First-principles data

crystal & space group & method & remark & result \\
\hline
AgNi2AlO4 & I-42m, tetragonal & PBEsol+U & another spin order may be lower & net magnetic moment 4.0 μB per formula unit \\
CuAgCoBr4 & I-4, tetragonal & r²SCANh & another spin order may be lower & total spin moment 3.00 μB per formula unit \\
NaNb2O4 & Pmm2, orthorhombic & r²SCAN & the magnetic order is undecided & total magnetic moment 0.27 μB/formula unit \\
CoFe2Pt & P4/mmm, tetragonal & GGA-PBE & not the ground state & total spin moment 0.00 μB/formula unit \\
Sc7Ni2Te2 & Imm2 & r²SCAN+rVV10 & the magnetic order is undecided & magnetic moment per formula unit 0.63 μB \\
VMoBr6 & P-31m, trigonal & RPBE & another spin order may be lower & total spin moment per formula unit 4.11 μB \\
CoFe & R-3m, rhombohedral & GGA-PBEsol & - & net moment per formula unit 0.00 μB \\
GeMoO2 & R-3m, rhombohedral & r²SCAN+rVV10 & - & magnetic moment 0.00 μB per formula unit \\
Pb2NbTiO6 & P4/mmm, tetragonal & LDA & - & magnetic moment 0.00 μB/formula unit \\
BaSmFe2O5 & P4/mmm & r²SCAN+U & 4f moments left out & M_tot 0.00 μB per formula unit \\
Ni2Mn3F10 & C2/m, monoclinic & r²SCAN+U & - & net moment 11.00 μB/formula unit \\
VMoPt2 & P4/mmm & r²SCAN & - & magnetic moment 0.43 μB/formula unit \\
CaAs2O6 & P-31m, trigonal & r²SCAN & - & net magnetic moment 0.00 μB per formula unit \\
La2CrNiO6 & R-3, rhombohedral & GGA-PBEsol & another spin order may be lower & magnetic moment 4.0 μB per formula unit \\
Sr4Zr3(CN2)10 & Pc, monoclinic & r²SCAN & - & magnetic moment 0.00 μB/formula unit \\
K2MgSiS4 & I-4, tetragonal & r²SCAN+rVV10 & - & total magnetic moment 0.00 μB/formula unit \\
TiV2WO10 & P21, monoclinic & r²SCAN+U & - & net moment 0.00 μB/formula unit \\
NaCuAsO4 & I-4, tetragonal & MGGAC & another spin order may be lower & total spin moment 1.00 μB/formula unit \\
GdCr2Ge2 & I4/mmm, tetragonal & GGA-PBEsol & - & total spin moment per formula unit 6.99 μB \\
CeZrRe3Os & P-3m1, trigonal & GGA-PBE & - & net moment 0.00 μB/formula unit \\
PaSc2Fe & Pnma & r²SCAN & the magnetic order is undecided & total magnetization per formula unit 0.8 μ_B \\
CoAg6Al2 & I4/mmm, tetragonal & r²SCAN & the magnetic order is undecided & net magnetic moment 0.68 μB/formula unit \\
Zr4BN & P4122, tetragonal & r²SCAN & - & total magnetic moment per formula unit 0.00 μB \\
CsGdCo4Si4 & P4/mmm, tetragonal & r²SCAN & - & total spin moment 0.00 μB/formula unit \\
YAl7N8 & Cm, monoclinic & r²SCAN & - & magnetic moment 0.00 μB per formula unit \\
Hf12O23 & C2, monoclinic & r²SCAN & - & net magnetic moment 0.00 μB/formula unit \\
SrLa3Sb4 & Cmmm, orthorhombic & r²SCAN+rVV10 & - & total magnetic moment 0.00 μB per formula unit \\
half-Heusler MgNiSb & F-43m, cubic & r²SCAN & - & total spin moment per formula unit 0.00 μB \\
LiGe & Cmcm, orthorhombic & r²SCAN & - & M_tot 0.00 μB per formula unit \\
Li3In3W2O12 & R3 & r²SCAN & - & magnetic moment 0.00 μB/formula unit \\
CaNi2O5 & Pmmn, orthorhombic & GGA-PBEsol & other calculations of this phase find no net moment & magnetic moment per formula unit 1.51 μB \\
Mg3Si2O5(OH)4 & P31m & r²SCAN & - & M_tot 0.00 μB per formula unit \\